Simulation summary

We ran r2SCAN+U on tapiolite-(Mn) (manganese(II) tantalate) and found that its unit cell volume (18 atoms) is 212.9 Å³.
We ran DFT-PBEsol on tetragonal IrPtNiGa (P4/nmm, No. 129) and found that its unit cell volume is 106.7 Å³ and its number of atoms in the cell is 8.
We ran TM on cubic Cr4RhPt (F-43m, No. 216) and found that its conventional cell volume is 292.7 Å³ and its number of formula units Z is 4.
When hexagonal Mn2Be3Si (P63/mmc, No. 194) is calculated with DFT-r2SCAN, the unit cell volume is 114.5 Å³ and the number of formula units Z is 2.